Compound	Symmetry	Functional	Result	measured
manganese(III) oxide (Mn2O3)	R-3	r²SCAN+U	energy above the ground-state hull 64 meV/atom; theoretical density 5.23 g/cm³	Mn2O3 (bixbyite, Tl2O3 type, Ia-3): density 5.032 g/cm³ (298 K, X-ray density)
C18H16CoN14O2	P-1	r²SCAN+rVV10	energy above the ground-state hull 248 meV/atom; cohesion energy 5.01 eV per atom; theoretical density 1.75 g/cm³	-